According to r²SCAN, LiBeAs [P4/nmm, tetragonal] (at 300 K) has a median free path (heat carriers) of 18 nm, a median speed (heat carriers) of 3.2 km/s and a median lifetime (heat carriers) of 5.9 ps.
At the r2SCAN+U level, La2CoGaO6 [R-3, rhombohedral] (at 600 K) shows a median free path (heat carriers) of 1.4 nm, a median speed (heat carriers) of 2.5 km/s and a median lifetime (heat carriers) of 0.75 ps.
According to r²SCAN, CaSnTeO6 [P312, trigonal] (at 300 K) has a median free path (heat carriers) of 41 nm, a median speed (heat carriers) of 3.0 km/s and a median lifetime (heat carriers) of 13 ps.
According to r²SCAN, CaAlGeF [P4/nmm, tetragonal] (at 300 K) has a median free path (heat carriers) of 10 nm, a median speed (heat carriers) of 2.6 km/s and a median lifetime (heat carriers) of 4.4 ps.
According to r²SCAN, NaDyS2 [R-3m, rhombohedral] (at 600 K) has a median free path (heat carriers) of 9.0 nm, a median speed (heat carriers) of 2.3 km/s and a median lifetime (heat carriers) of 3.9 ps.
According to r2SCAN+rVV10, SnS2 [R-3m] (at 600 K) has a median free path (heat carriers) of 23 nm, a median speed (heat carriers) of 3.0 km/s and a median lifetime (heat carriers) of 7.0 ps.
According to r²SCAN, Sr3Cu2O5 [Immm] (at 600 K) has a median free path (heat carriers) of 11 nm, a median speed (heat carriers) of 3.2 km/s and a median lifetime (heat carriers) of 3.3 ps.
According to r²SCAN, SrLaCuGaO5 [Cm, monoclinic] (at 300 K) has a median free path (heat carriers) of 19 nm, a median speed (heat carriers) of 2.8 km/s and a median lifetime (heat carriers) of 6.4 ps.
According to r²SCAN, rocksalt ZrC (at 600 K) has a median free path (heat carriers) of 29 nm, a median speed (heat carriers) of 3.8 km/s and a median lifetime (heat carriers) of 6.9 ps.
According to r²SCAN, TmTaO4 [P2/c, monoclinic] (at 300 K) has a median free path (heat carriers) of 21 nm, a median speed (heat carriers) of 2.7 km/s and a median lifetime (heat carriers) of 7.8 ps.
According to r²SCAN, orthorhombic BaSi2 (at 600 K) has a median free path (heat carriers) of 16 nm, a median speed (heat carriers) of 2.2 km/s and a median lifetime (heat carriers) of 7.4 ps.
At the r²SCAN level, Yb2Sn2O7 [Fd-3m] (at 300 K) shows a median free path (heat carriers) of 97 nm, a median speed (heat carriers) of 3.3 km/s and a median lifetime (heat carriers) of 18 ps.
According to r2SCAN+U, LiFeSi2O6 [P21/c] (at 600 K) has a median free path (heat carriers) of 6.0 nm, a median speed (heat carriers) of 3.7 km/s and a median lifetime (heat carriers) of 1.4 ps.
According to r²SCAN, AuGeP [C2, monoclinic] (at 600 K) has a median free path (heat carriers) of 87 nm, a median speed (heat carriers) of 2.1 km/s and a median lifetime (heat carriers) of 34 ps.
According to r²SCAN, Cu2BeSiSe4 [I-42m, tetragonal] (at 600 K) has a median free path (heat carriers) of 48 nm, a median speed (heat carriers) of 2.5 km/s and a median lifetime (heat carriers) of 17 ps.
At the r²SCAN level, BiAlRuO6 [P4_2nm, tetragonal] (at 600 K) shows a median free path (heat carriers) of 33 nm, a median speed (heat carriers) of 3.2 km/s and a median lifetime (heat carriers) of 8.0 ps.
According to r²SCAN, Ca3Ta2O8 [I4_1/a, tetragonal] (at 600 K) has a median free path (heat carriers) of 8.3 nm, a median speed (heat carriers) of 3.0 km/s and a median lifetime (heat carriers) of 2.4 ps.
At the r2SCAN+U level, FeSbO2F2 [C2/c, monoclinic] (at 300 K) shows a median free path (heat carriers) of 30 nm, a median speed (heat carriers) of 2.7 km/s and a median lifetime (heat carriers) of 11 ps.
According to r2SCAN+rVV10, TlTbS2 [R-3m, rhombohedral] (at 300 K) has a median free path (heat carriers) of 12 nm, a median speed (heat carriers) of 1.9 km/s and a median lifetime (heat carriers) of 6.2 ps.
According to r²SCAN, CaY2O4 [Cmcm] (at 600 K) has a median free path (heat carriers) of 3.1 nm, a median speed (heat carriers) of 3.4 km/s and a median lifetime (heat carriers) of 0.97 ps.
According to r2SCAN+U, BaMoSbO6 [P312, trigonal] (at 600 K) has a median free path (heat carriers) of 6.4 nm, a median speed (heat carriers) of 2.5 km/s and a median lifetime (heat carriers) of 2.9 ps.
At the r2SCAN+U level, Sr8Fe2Ru2O13 [C2/m] (at 600 K) shows a median free path (heat carriers) of 14 nm, a median speed (heat carriers) of 3.0 km/s and a median lifetime (heat carriers) of 4.5 ps.
According to r²SCAN, FeP4 [C222_1, orthorhombic] (at 600 K) has a median free path (heat carriers) of 29 nm, a median speed (heat carriers) of 4.5 km/s and a median lifetime (heat carriers) of 6.5 ps.
At the r2SCAN+U level, AgNiF3 [Pnma, orthorhombic] (at 300 K) shows a median free path (heat carriers) of 3.8 nm, a median speed (heat carriers) of 1.9 km/s and a median lifetime (heat carriers) of 2.6 ps.